Task: estimate the r2SCAN with HSE06 band edges result for a Pr atom occupying a Mg lattice site (PrMg) in MgS (magnesium sulfide) (No. 216) (remark: further charges may be stable).
Answer: zero phonon line (hole capture at charge 0) 3.58 eV, relaxation energy (hole capture at charge 0) 0.59 eV, mean phonon energy (hole capture at charge 0) 31 meV, lower bound on the Huang Rhys factor (hole capture at charge 0) 18.8, classical barrier to nonradiative capture (hole capture at charge 0) 3.83 eV and emission peak if radiative (hole capture at charge 0) 3.00 eV

Task: estimate the r2SCAN+rVV10 with HSE06 band edges result for a Hg antisite on the S site (HgS) in MgHg3S4 (No. 215) (in the growth that favours it most).
Answer: formation energy with Fermi level in mid gap 0.58 eV